First-principles data

Task: estimate the HSE06 hybrid DFT result for rhombohedral LaK2RbBr6 (space group R3) (biaxially strained by +1% in the (0001) plane, cell otherwise fixed).
Answer: calculated lowest direct bandgap 5.742 eV

Q: What does r²SCAN+DMFT at 600 K, paramagnetic give for hexagonal Ti3SiN2 (space group P63/mmc)?
A: The DFT+DMFT mass enhancement factor is 1.15, the instantaneous local moment (DFT+DMFT) is 1.537 Bohr magnetons, the DMFT persistent local moment is 0.07 Bohr magnetons and the paramagnetic DMFT band gap is 0.0 eV.

Task: estimate the HSE06+SOC result for CB electrons in orthorhombic Ba3GeO (space group Pnma).
Answer: absolute Seebeck coefficient S(T = 900 K) at doping level N = 1e+18 cm⁻³ -110 μV/K, absolute Seebeck coefficient S(T = 900 K) at doping level N = 1e+19 cm⁻³ -328 μV/K, absolute Seebeck coefficient S(T = 900 K) at doping level N = 1e+20 cm⁻³ -210 μV/K and absolute Seebeck coefficient S(T = 900 K) at doping level N = 1e+21 cm⁻³ -85 μV/K

Task: estimate the r2SCAN meta-GGA result for orthorhombic CrBa2HO3 (space group Immm).
Answer: average electron effective mass 0.66 m0

Task: estimate the r²SCAN with HSE06 band edges result for the point defect S_i in lapieite (NiCuSbS3) (remark: further charges may be stable).
Answer: no-phonon line energy for hole trapping by the defect in charge state -2 1.05 eV, Franck–Condon shift for hole capture at charge -2 0.10 eV, photoluminescence peak energy for radiative recombination of a valence-band hole with the defect in charge state -2 0.95 eV and 300 K emission peak width (FWHM) for capture of a VBM hole by the -2 charge state 0.17 eV

Q: What does r²SCAN+rVV10 shifted to the HSE06 gap give for rhombohedral UAcCa2S6 (space group R3)?
A: The direct optical absorption onset E_onset at 1 μm⁻¹ is 3.29 eV, the calculated blueshift of the absorption onset from the bandgap is 0.53 eV, the direct optical absorption onset E_onset at 10 μm⁻¹ is 3.42 eV, the direct contribution to the absorption coefficient at 589 nm is 0.00 per μm and the maximum theoretical PV efficiency for a 0.5-micrometer-thick absorber (direct absorption only) is 2.7 %.

Task: estimate the r²SCAN+U result for triclinic CrSnB2O6 (space group P-1).
Answer: nearest-neighbour B–O distance 1.36 angstrom, nearest-neighbour Sn–O distance 2.02 angstrom and nearest-neighbour Cr–O distance 2.08 angstrom

Task: estimate the r2SCAN meta-GGA result for monoclinic Ni3Ba4C5 (space group C2/m).
Answer: Re εr at 633 nm wavelength 4.6 and ε″(633 nm) 9.8

Task: estimate the DFT (PBEsol) result for tetragonal Al2Cu4Ni (space group I4mm) (remark: doubtful: the cells may differ in a second way, such as a distortion that only some of them made, so their differences needn't come from the stated change).
Answer: D(E) averaged from about 0.2 eV below to about 0.2 eV above EF 0.391 states/eV per atom

Q: What does r2SCAN meta-GGA give for Nb5VRh2 (space group P-4m2)?
A: The net magnetic moment μ is 0.06 Bohr magnetons per atom.

Q: What does r2SCAN meta-GGA give for SrLu2O4 (space group Pnma) (remark: without LO-TO splitting)?
A: The top zone-centre optical mode is 621 cm⁻¹.

Q: What does r²SCAN+rVV10 with HSE06 band edges give for the RbGeI3(110)/Ag2SO4(011) heterointerface?
A: The valence band offset Ev(RbGeI3) − Ev(Ag2SO4) is 1.66 eV and the conduction band offset Ec(RbGeI3) − Ec(Ag2SO4) is -1.15 eV.

Task: estimate the HSE06 hybrid DFT result for Rb3Ho(AsO4)2 (space group P-3m1) (remark: 4f levels left out).
Answer: calculated minimum direct band gap 5.85 eV

Task: estimate the r²SCAN+rVV10 result for TiAlN2(001) [rock salt (100)]/cubic CdSe(110).
Answer: shortest nearest-neighbor distance across the interface 2.70 angstrom and interfacial dipole -2.79 eV

Task: estimate the r2SCAN meta-GGA result for monoclinic PuScNa2S4 (space group P2/m).
Answer: electron effective mass along b 5.1 m0 and electron m* at 2° relative to the a axis 7.8 m0

Q: What does r2SCAN meta-GGA give for Cu5Zn4In (space group P4/mmm) (remark: metallic, and in good metals electrons carry most of the heat)?
A: The ratio of bulk to shear moduli (K/G) is 3.01, the compressional wave velocity is 4.55 km s⁻¹, the sound velocity vT (shear mode) is 2.18 km s⁻¹, the mean sound velocity vm is 2.46 km s⁻¹, the Debye temperature (ΘD) is 309 K and the glass limit of κ_lat is 0.89 W/m·K.